BAs:Be ([Be] = 10^17 cm⁻³, growth temperature 900 °C, anion share 1)
functional: VASP (PBEsol)
log10 of the hole concentration in cm⁻³: 16.96
EA − EV: 0.0454 eV
thermodynamic supersaturation: -0.938 eV

tetragonal silver indium sulfide
functional: DFT (r2SCAN)
heat of formation: -0.59 eV per atom

tetragonal Cs2HgO2 in I4/mmm, #139
functional: DFT (PBEsol)
theoretical minimum vertical band gap: 2.221 eV

rhombohedral Li4Fe3MoO8 in R-3m, #166
functional: r2SCAN+U
calculated density: 4.63 g/cm3
ΔE vs. competing phases: 18 meV per atom

monoclinic Cr5O6F6 in C2/m, #12
functional: r2SCAN+U
calculated density: 4.46 g/cm3
ΔE vs. competing phases: 31 meV per atom
density of states at the Fermi energy: 0.14 per eV per atom

Heusler ScNi2Sn
functional: DFT (LDA)
electronic density of states near the Fermi level (within about 0.2 eV): 0.617 states/eV per atom
avg. Fermi velocity vF: 3.808 10⁵ m/s
G_VRH: 60.59 GPa
Young's modulus (Voigt–Reuss–Hill average): 161.2 GPa
second-order elastic constant C11: 207.1 GPa
second-order elastic constant C12: 133.4 GPa

tetragonal Na2HgO2 in I4/mmm, #139
functional: G0W0 from r2SCAN (with r2SCAN's spin-orbit coupling added)
theoretical direct QP gap (G₀W₀+SOC): 3.55 eV
theoretical difference between the direct and fundamental band gaps (G0W0+SOC): 0.14 eV

Al (aluminum), +1% uniaxial strain along [001]
functional: vdW-DF
theoretical electronic band gap: 0.00 eV
measured: unstrained Al (Fm-3m): band gap = 0 eV (a metal, no gap)

Ag (silver)
functional: DFT (PBEsol)
a-axis length: 4.057 Å
calculated density: 10.73 g/cm3
mean distance to the closest neighbouring atom: 2.869 Å
average distance from Ag to its 12 nearest neighbors: 2.869 Å
measured: a = 4.08 Å, density = 10.5 g/cm³ (bulk)

TiMoN in R3m
functional: DFT (PBEsol)
calculated density: 7.317 g/cm3
mean distance to the closest neighbouring atom: 2.066 Å
a-axis length: 2.961 Å
c: 14.15 Å
average distance from the N site to its 6 nearest neighbors: 2.073 Å

rhombohedral NaNGeO in R3m, #160
functional: DFT (PBEsol)
remark: doubtful
lowest zone-center optical phonon frequency (negative if imaginary): 52.31 1/cm

zinc-blende BeSe in F-43m
functional: DFT (PBEsol)
calculated density: 4.317 g/cm3
mean distance to the closest neighbouring atom: 2.223 Å
a-axis length: 5.135 Å
average distance from the Se site to its 4 nearest neighbors: 2.223 Å
measured: density = 4.315 g/cm³ (sphalerite), a = 5.139 Å (sphalerite, 298 K)